PET-OMat-S (machine-learned potential) run on sulvanite-type Cu3TaSe4 in P-43m, cubic finished: volume of the unit cell = 186.6 Å³, number of atoms in the cell = 8, volume per atom = 23.32 Å³